{"compound": "cubic AsDy", "space_group": "Fm-3m", "method": "Meep, on r2SCAN", "wire-grid extinction ratio at 193 nm [dB]": 21.6, "wire-grid transmittance at 193 nm [%]": 31}
{"compound": "monoclinic Al2InP3", "space_group": "Cc", "method": "Meep, on r2SCAN with the gap of HSE06", "wire-grid extinction ratio at 193 nm [dB]": 23.6, "wire-grid transmittance at 193 nm [%]": 37}
{"compound": "zinc blende BeSe", "space_group": "F-43m", "method": "Meep, on r2SCAN with the gap of HSE06", "wire-grid extinction ratio at 193 nm [dB]": 30.6, "wire-grid transmittance at 193 nm [%]": 25}
{"compound": "LiBa4Ge2ON5", "space_group": "P-1", "system": "gap: G0W0, wavelength: 193, period: 100, width: 30, height: 150", "method": "Meep, on r2SCAN with the gap of G0W0 from r2SCAN", "wire-grid extinction ratio at 193 nm [dB]": 44.5, "wire-grid transmittance at 193 nm [%]": 27}